Calculations on rhombohedral BaGe<sub>7</sub>P<sub>12</sub> (R-3, #148) (at 300 K) with r2SCAN yield a frequency at 50% cumulative lattice thermal conductivity of 59 cm-1 and a frequency at 90% cumulative lattice thermal conductivity of 140 cm-1.

Calculations on Ti4Pd4Cu4Ga2AlIn (I-42m) with PET-OMAD-S (machine-learned potential) yield a Hill shear modulus of 40.28 GPa, a VRH-averaged elastic modulus E of 110.5 GPa, a C<sub>11</sub> of 161.5 GPa, a C<sub>12</sub> of 135.3 GPa, a C<sub>13</sub> of 133.4 GPa and a C<sub>33</sub> of 166.0 GPa.

Calculations on a Cu-on-In antisite defect (Cu<sub>In</sub>) in tetragonal CuGeInSe<sub>4</sub> (I-4, #82) (in the growth that favours it most) with r²SCAN+rVV10 with HSE06 band edges (remark: further charges may be stable) yield a formation energy (E<sub>F</sub> = E<sub>g</sub>/2) of 0.53 eV.

With DD-r²SCANH with spin-orbit coupling, we obtain for monoclinic Cu<sub>2</sub>In<sub>2</sub>S<sub>5</sub>Zn (Cm, #8) a difference between the lowest direct and fundamental band gaps (E<sub>dir</sub> − E<sub>g</sub>) in DD-r2SCANH of 0.00 eV.

With MACE-MPA-0+D3(BJ) (machine-learned potential), we obtain for monoclinic GaInTe<sub>3</sub> (P2<sub>1</sub>/m, #11) a lowest optical phonon frequency at Γ (imaginary shown as negative) of 19.16 cm-1.

Calculations on holes in monoclinic C<sub>2</sub>H<sub>3</sub>CuN<sub>4</sub>S (P2<sub>1</sub>/c, #14) with r²SCAN + SOC (remark: The holes are so heavy that they may hop rather than move in bands, which the calculation assumes) yield a Seebeck coefficient at 300 K and a carrier concentration of 1e+18 cm⁻³ of 801 uV/K, a Seebeck coefficient at 300 K and a carrier concentration of 1e+19 cm⁻³ of 602 uV/K, a Seebeck coefficient at 300 K and a carrier concentration of 1e+20 cm⁻³ of 404 uV/K and a Seebeck coefficient at 300 K and a carrier concentration of 1e+21 cm⁻³ of 202 uV/K.

Calculations on lacunar spinel AlMo<sub>4</sub>S<sub>8</sub> (F-43m, #216) with r2SCAN yield an incompressibility of 98 GPa.

With r2SCAN, we obtain for LaRhGe (P21/c) a maximum ρλ over the transport axes of 27.9 ×10⁻¹⁶ Ω m².

With HSE06, we obtain for a neutral uranium vacancy defect (VU) in cubic UNi4Zn (F-43m) (24-atom cell, from the pure elements) (remark: doubtful: it includes the strain energy of another functional's geometry) an E<sub>f</sub> of 2.3 eV.

With HSE06, we obtain for Cs2KBO3 (C2) a computed minimum direct band gap of 4.03 eV and a computed band gap in the presence of spin-orbit coupling of 4.03 eV.

With r2SCAN, we obtain for orthorhombic Al<sub>3</sub>La<sub>2</sub>Pt<sub>4</sub> (Cmce, #64) an electric field gradient V<sub>zz</sub> at La of 3.95 ×10²¹ V/m², a La NQCC (absolute value) of 19.7 MHz and a highest zero-field quadrupole resonance frequency of the La nuclei of 4.16 MHz.

Calculations on monoclinic CoP<sub>3</sub>Si<sub>3</sub> (P2<sub>1</sub>, #4) with r²SCAN + SOC (remark: The undoped crystal's own electrons and holes change the coefficient by 10 μV/K or more up to 10¹⁸ per cm³ at 900 K, and the second set's often at heavier doping and lower temperature too. Those values hang on the gap, and on giving electrons and holes the same relaxation time. r2SCAN usually makes a gap too narrow) yield a S (undoped, 900 K) of -431 uV/K.

With r2SCAN, we obtain for LiPAsN (I212121) a computed bandgap of 1.0 eV.

With r²SCAN+U, we obtain for YCoTeO6 (P-31c) a m<sub>h</sub>* (ab plane) of 7.7 m₀ and a hole effective mass along c of 3.9 m₀.

With r²SCAN+rVV10 with HSE06 band edges, we obtain for the La<sub>2</sub>O<sub>2</sub>Se(01-11)/Xe(100) heterointerface a ΔE<sub>v</sub> (La<sub>2</sub>O<sub>2</sub>Se relative to Xe) of 3.09 eV and a ΔE<sub>c</sub> (La<sub>2</sub>O<sub>2</sub>Se relative to Xe) of -0.615 eV.

Calculations on InAs(001) with an Y<sub>3</sub>Ge<sub>5</sub> overlayer with r2SCAN yield a γ<sub>int</sub> of -0.06 J m⁻².

Calculations on ZrV2Mn (P4/mmm) with PBEsol yield an atomic volume of 14 Å³ per atom.

Calculations on monoclinic ordered Cd<sub>0.5</sub>Zn<sub>0.5</sub>Te<sub>0.25</sub>Se<sub>0.75</sub> (C2, #5) with HSE06 + SOC yield a n<sub>i</sub>(900 K) of 7.4e+14 cm^-3.

Calculations on orthorhombic AuCoPd<sub>4</sub> (Pmmm, #47) with r2SCAN yield a m(Co) of 2.35 μB.

Calculations on monoclinic IrPdSr<sub>6</sub> (C2/m, #12) with r²SCAN+rVV10 yield an ε<sub>2</sub>^inter(0.5 eV) of 47, an ε<sub>2</sub>^inter(0.75 eV) of 34, an ε<sub>2</sub>^inter(1 eV) of 26, an ε<sub>2</sub>^inter(1.25 eV) of 19, an ε<sub>2</sub>^inter(1.5 eV) of 14 and an ε<sub>2</sub>^inter(2 eV) of 8.9.

Calculations on CrB-type GaLa (Cmcm, #63) with r2SCAN yield an average Bader charge of La of 1.25 e and an average Bader charge of Ga of -1.25 e.

Calculations on Pt2Bi3Sb (P21) with r²SCAN+rVV10 yield a net spin moment of 0.0 μ_B/atom.

With r2SCAN, we obtain for tetragonal In<sub>2</sub>NNi<sub>4</sub>Pd<sub>2</sub> (I4/mmm, #139) a formation energy from the elements of -0.2 eV per atom.

With DD-r²SCANH, we obtain for Ga5AlSb6 (P3m1) a computed bandgap of 0.8 eV.